Calculated properties

With r2SCAN+U, we obtain for cubic Cu<sub>6</sub>AmO<sub>8</sub>Cl in Fm-3m, cubic an Am-projected spin moment magnitude from a calculation with spin-orbit coupling of 4.32 μ_B and a net spin magnetic moment including spin–orbit interaction of 3.85 μB per formula unit.